Task: estimate the BEEF-vdW result for KHI2 [R-3m].
Answer: electron effective mass 0.43 m0

Task: estimate the DFT (r2SCAN) result for the magnesium indium aluminum sulfide MgInAlS4 [I-4].
Answer: mean net atomic charge of Mg from Bader analysis 1.68 e, mean net atomic charge of In from Bader analysis 1.37 e, mean net atomic charge of Al from Bader analysis 2.35 e and mean net atomic charge of S from Bader analysis -1.35 e